Computed values

La₈RuCu₂ intermetallic (#12) | r2SCAN | σ_abs/V for a small spherical nanoparticle in water at λ = 400–700 nm 17 μm²/μm³ | σ_abs/V for a small spherical nanoparticle in water at λ = 700–1350 nm 4.0 μm²/μm³
CaMgIn intermetallic (#129) | r2SCAN | σ_abs/V for a small spherical nanoparticle in water at λ = 400–700 nm 24 μm²/μm³ | σ_abs/V for a small spherical nanoparticle in water at λ = 700–1350 nm 5.2 μm²/μm³
HfMnFe intermetallic (#74) | r2SCAN | σ_abs/V for a small spherical nanoparticle in water at λ = 400–700 nm 12 μm²/μm³ | σ_abs/V for a small spherical nanoparticle in water at λ = 700–1350 nm 4.5 μm²/μm³
Mg₂Au₂In intermetallic (#127) | r2SCAN | σ_abs/V for a small spherical nanoparticle in water at λ = 400–700 nm 10 μm²/μm³ | σ_abs/V for a small spherical nanoparticle in water at λ = 700–1350 nm 1.4 μm²/μm³
YNi₃Al₂ intermetallic (#191) | r2SCAN | σ_abs/V for a small spherical nanoparticle in water at λ = 400–700 nm 21 μm²/μm³ | σ_abs/V for a small spherical nanoparticle in water at λ = 700–1350 nm 4.5 μm²/μm³
TiCu₂P₂ (titanium copper phosphide) (#164) | r2SCAN | σ_abs/V for a small spherical nanoparticle in water at λ = 400–700 nm 13 μm²/μm³ | σ_abs/V for a small spherical nanoparticle in water at λ = 700–1350 nm 4.4 μm²/μm³
AgAuSe2 (C2/m) | r2SCAN | σ_abs/V for a small spherical nanoparticle in water at λ = 400–700 nm 17 μm²/μm³ | σ_abs/V for a small spherical nanoparticle in water at λ = 700–1350 nm 2.7 μm²/μm³
SrAu₂BiSb (strontium gold bismuth antimonide) (#11) | r2SCAN+rVV10 | σ_abs/V for a small spherical nanoparticle in water at λ = 400–700 nm 13 μm²/μm³ | σ_abs/V for a small spherical nanoparticle in water at λ = 700–1350 nm 6.3 μm²/μm³
Pt₆BBi₂ (#12) | r2SCAN | σ_abs/V for a small spherical nanoparticle in water at λ = 400–700 nm 11 μm²/μm³ | σ_abs/V for a small spherical nanoparticle in water at λ = 700–1350 nm 3.8 μm²/μm³
Ni3CuGa2 (P4/mmm) | r2SCAN | σ_abs/V for a small spherical nanoparticle in water at λ = 400–700 nm 25 μm²/μm³ | σ_abs/V for a small spherical nanoparticle in water at λ = 700–1350 nm 5.6 μm²/μm³
CaIn4Ga2 (P4/nbm) | r2SCAN | σ_abs/V for a small spherical nanoparticle in water at λ = 400–700 nm 8.7 μm²/μm³ | σ_abs/V for a small spherical nanoparticle in water at λ = 700–1350 nm 3.3 μm²/μm³
YGa₂Sb (yttrium gallium antimonide) (#123) | r2SCAN | σ_abs/V for a small spherical nanoparticle in water at λ = 400–700 nm 11 μm²/μm³ | σ_abs/V for a small spherical nanoparticle in water at λ = 700–1350 nm 2.7 μm²/μm³
Ti₅TaRu₄ intermetallic (#123) | r2SCAN | σ_abs/V for a small spherical nanoparticle in water at λ = 400–700 nm 7.7 μm²/μm³ | σ_abs/V for a small spherical nanoparticle in water at λ = 700–1350 nm 4.0 μm²/μm³
Ca2Rh5Ga2Ge (P4/mbm) | r2SCAN | σ_abs/V for a small spherical nanoparticle in water at λ = 400–700 nm 18 μm²/μm³ | σ_abs/V for a small spherical nanoparticle in water at λ = 700–1350 nm 6.0 μm²/μm³
Ti₆VIn intermetallic (#166) | r2SCAN | σ_abs/V for a small spherical nanoparticle in water at λ = 400–700 nm 12 μm²/μm³ | σ_abs/V for a small spherical nanoparticle in water at λ = 700–1350 nm 4.6 μm²/μm³
SrLaIn (Pnma) | r2SCAN | σ_abs/V for a small spherical nanoparticle in water at λ = 400–700 nm 21 μm²/μm³ | σ_abs/V for a small spherical nanoparticle in water at λ = 700–1350 nm 4.4 μm²/μm³
MgPtZn2 (Pnma) | r2SCAN | σ_abs/V for a small spherical nanoparticle in water at λ = 400–700 nm 19 μm²/μm³ | σ_abs/V for a small spherical nanoparticle in water at λ = 700–1350 nm 4.7 μm²/μm³
Ta2NiSi2 (C2/m) | r2SCAN | σ_abs/V for a small spherical nanoparticle in water at λ = 400–700 nm 12 μm²/μm³ | σ_abs/V for a small spherical nanoparticle in water at λ = 700–1350 nm 4.6 μm²/μm³
Ca2Pt2Zn3Ga (Cm) | r2SCAN | σ_abs/V for a small spherical nanoparticle in water at λ = 400–700 nm 23 μm²/μm³ | σ_abs/V for a small spherical nanoparticle in water at λ = 700–1350 nm 4.6 μm²/μm³
La2YAl2 (P4/mbm) | r2SCAN | σ_abs/V for a small spherical nanoparticle in water at λ = 400–700 nm 24 μm²/μm³ | σ_abs/V for a small spherical nanoparticle in water at λ = 700–1350 nm 6.4 μm²/μm³
Ba₂LaPt₄Sn₃ intermetallic (#115) | r2SCAN | σ_abs/V for a small spherical nanoparticle in water at λ = 400–700 nm 21 μm²/μm³ | σ_abs/V for a small spherical nanoparticle in water at λ = 700–1350 nm 7.2 μm²/μm³
InTaSe₄ (indium tantalum selenide) (#12) | r2SCAN+rVV10 | σ_abs/V for a small spherical nanoparticle in water at λ = 400–700 nm 18 μm²/μm³ | σ_abs/V for a small spherical nanoparticle in water at λ = 700–1350 nm 3.0 μm²/μm³
Y₃SeO₇ (#20) | r2SCAN | σ_abs/V for a small spherical nanoparticle in water at λ = 400–700 nm 2.2 μm²/μm³ | σ_abs/V for a small spherical nanoparticle in water at λ = 700–1350 nm 0.79 μm²/μm³
Au₇Zn intermetallic (#225) | r2SCAN | σ_abs/V for a small spherical nanoparticle in water at λ = 400–700 nm 29 μm²/μm³ | σ_abs/V for a small spherical nanoparticle in water at λ = 700–1350 nm 1.5 μm²/μm³
CsZnSbTe₃ (#63) | r2SCAN+rVV10 | σ_abs/V for a small spherical nanoparticle in water at λ = 400–700 nm 12 μm²/μm³ | σ_abs/V for a small spherical nanoparticle in water at λ = 700–1350 nm 2.4 μm²/μm³
CaNiRhSi₂ (calcium nickel rhodium silicide) (#119) | r2SCAN | σ_abs/V for a small spherical nanoparticle in water at λ = 400–700 nm 23 μm²/μm³ | σ_abs/V for a small spherical nanoparticle in water at λ = 700–1350 nm 5.7 μm²/μm³
SrLaCuSi₃ (strontium lanthanum copper silicide) (#69) | r2SCAN | σ_abs/V for a small spherical nanoparticle in water at λ = 400–700 nm 12 μm²/μm³ | σ_abs/V for a small spherical nanoparticle in water at λ = 700–1350 nm 6.6 μm²/μm³
BaCaIr2Si2 (P4mm) | r2SCAN+rVV10 | σ_abs/V for a small spherical nanoparticle in water at λ = 400–700 nm 21 μm²/μm³ | σ_abs/V for a small spherical nanoparticle in water at λ = 700–1350 nm 6.7 μm²/μm³
WMoC2 (Imm2) | r2SCAN | σ_abs/V for a small spherical nanoparticle in water at λ = 400–700 nm 7.4 μm²/μm³ | σ_abs/V for a small spherical nanoparticle in water at λ = 700–1350 nm 2.6 μm²/μm³
Y₂MgCBi (#123) | r2SCAN | σ_abs/V for a small spherical nanoparticle in water at λ = 400–700 nm 13 μm²/μm³ | σ_abs/V for a small spherical nanoparticle in water at λ = 700–1350 nm 7.0 μm²/μm³
YHfCu2Sn2 (P-3m1) | r2SCAN | σ_abs/V for a small spherical nanoparticle in water at λ = 400–700 nm 14 μm²/μm³ | σ_abs/V for a small spherical nanoparticle in water at λ = 700–1350 nm 6.2 μm²/μm³
CaLaNi₂ intermetallic (#38) | r2SCAN | σ_abs/V for a small spherical nanoparticle in water at λ = 400–700 nm 16 μm²/μm³ | σ_abs/V for a small spherical nanoparticle in water at λ = 700–1350 nm 5.8 μm²/μm³